monoclinic Sr7Ge5N4 (P2_1/m, No. 11) by r2SCAN+rVV10 => heat of formation -0.84 eV atom⁻¹